Computed values

Q: What does BEEF-vdW give for Ag₃Li₂ (space group R3̄m) (compare: elements)?
A: The formation energy calculated with the BEEF-vdW functional is -0.130 eV atom⁻¹ and the formation energy uncertainty from the BEEF-vdW ensemble is 0.063 eV atom⁻¹.

Task: estimate the BEEF-vdW result for lithium cyanate (space group R3m) (compare: mixture).
Answer: formation energy calculated with the BEEF-vdW functional -1.032 eV atom⁻¹, formation energy uncertainty from the BEEF-vdW ensemble 0.125 eV atom⁻¹, ensemble spread of the energy of decomposition into competing phases 21 meV per atom and proportion of ensemble members predicting it to be more stable than the competing-phase mixture 0.0 %